DFT results

formula, space group, system, functional, remark, result
Na3ScF6, P21/c, electrons, r2SCAN + SOC, "The electrons are so heavy that they may hop rather than move in bands, which the calculation assumes", peak thermoelectric power factor per relaxation time at 300 K 0.99 ×10¹⁰ W/(m K² s); peak thermoelectric power factor per relaxation time at 600 K 1.0 ×10¹⁰ W/(m K² s); peak thermoelectric power factor per relaxation time at 900 K 1.6 ×10¹⁰ W/(m K² s)
GaAl2(PO4)3, C2, holes in the valence band, HSE06 + SOC, "The holes are so heavy that they may hop rather than move in bands, which the calculation assumes", peak thermoelectric power factor per relaxation time at 300 K 9.1 ×10¹⁰ W/(m K² s)
KDyS2, R-3m, electrons, HSE06 hybrid DFT, -, peak thermoelectric power factor per relaxation time at 300 K 12 ×10¹⁰ W/(m K² s); peak thermoelectric power factor per relaxation time at 600 K 34 ×10¹⁰ W/(m K² s); peak thermoelectric power factor per relaxation time at 900 K 62 ×10¹⁰ W/(m K² s)
Sr6YSc(BO3)6, R-3, holes in the valence band, r2SCAN + SOC, "The holes are so heavy that they may hop rather than move in bands, which the calculation assumes", peak thermoelectric power factor per relaxation time at 300 K 8.2 ×10¹⁰ W/(m K² s); peak thermoelectric power factor per relaxation time at 600 K 8.0 ×10¹⁰ W/(m K² s); peak thermoelectric power factor per relaxation time at 900 K 7.4 ×10¹⁰ W/(m K² s)
Ge2Se3S, Cm, electrons, HSE06 + SOC, -, maximum power factor divided by relaxation time at 600 K with a Seebeck coefficient magnitude of at least 100 μV/K 8.0 ×10¹⁰ W/(m K² s); maximum power factor divided by relaxation time at 900 K with a Seebeck coefficient magnitude of at least 100 μV/K 17 ×10¹⁰ W/(m K² s)
Ba3SnO4, Pmn21, holes in the valence band, r2SCAN + SOC, -, peak thermoelectric power factor per relaxation time at 300 K 7.3 ×10¹⁰ W/(m K² s); peak thermoelectric power factor per relaxation time at 600 K 20 ×10¹⁰ W/(m K² s); peak thermoelectric power factor per relaxation time at 900 K 33 ×10¹⁰ W/(m K² s)
SeO2, P212121, electrons, r2SCAN + SOC, -, peak thermoelectric power factor per relaxation time at 300 K 20 ×10¹⁰ W/(m K² s); peak thermoelectric power factor per relaxation time at 600 K 46 ×10¹⁰ W/(m K² s); peak thermoelectric power factor per relaxation time at 900 K 60 ×10¹⁰ W/(m K² s)
stannite Ag2CdSnS4, -, holes in the valence band, HSE06 + SOC, -, peak thermoelectric power factor per relaxation time at 300 K 11 ×10¹⁰ W/(m K² s); peak thermoelectric power factor per relaxation time at 600 K 38 ×10¹⁰ W/(m K² s); peak thermoelectric power factor per relaxation time at 900 K 62 ×10¹⁰ W/(m K² s)